DFT results

BiCl₂SbTe₂ [Pm, no. 6]
functional: rVV10
average electron effective mass: 0.16 m_e

Bi₂INdO₄ [P4/mmm, no. 123], Pr_Nd, under the most favorable growth conditions for the defect
functional: r2SCAN with HSE06 band edges
defect formation energy at mid-gap: -0.03 eV

rhombohedral PrAlO₃(101̄4)/tetragonal CuGaS₂(110) heterointerface, lattice match 2
functional: r2SCAN+rVV10 with HSE06 band edges
remark: 4f levels left out
band offset VBM(film) − VBM(substrate): -2.96 eV
band offset CBM(film) − CBM(substrate): 0.301 eV

Pd₅Pt [C2/m, no. 12]
functional: r²SCAN
orbital-resolved DOS at EF for Pd 4d (eV⁻¹ per Pd atom): 1.30
orbital-resolved DOS at EF for Pt 5d (eV⁻¹ per Pt atom): 1.34